{"formula": "CsY(SeO3)Cl2", "sg": "P21/c", "xc": "r2SCAN+rVV10", "rms displacement of O along the a axis at 298 K [Å]": 0.097, "root-mean-square displacement of oxygen atoms along b at 298 K [Å]": 0.114, "√⟨u_c²⟩ of O at 298 K [Å]": 0.199}